formula  symmetry  functional  reflectance (450 nm) [%]  reflectance (550 nm) [%]  reflectance (633 nm) [%]  reflectance (650 nm) [%]
Ca3Pt2Ga4  C2/m  r2SCAN  54  54  54  55
Ta3NbS8  R-3m  r2SCAN+rVV10  20  42  48  48
copper diselenide (CuSe2)  C2/m  r2SCAN  33  33  34  34
Cr4AuGaC2  P-6m2  r2SCAN  43  49  57  58
In8SnBi2  Immm  r2SCAN  82  81  82  82
TiTcBe4  F-43m  r2SCAN  57  57  57  56
Ir5In3  Cmmm  r2SCAN  55  56  61  61
Lu5Ga3  P6_3/mcm  r2SCAN  50  52  54  54
Sc2Ir5SiB2  P4/mbm  r2SCAN  47  49  44  43
Y3ZnAl3Ge2  P-62m  r2SCAN  57  54  57  58
Ca2YZn  P4mm  r2SCAN  51  60  68  68
Cu2InTe3  Imm2  r2SCAN+rVV10  26  29  25  23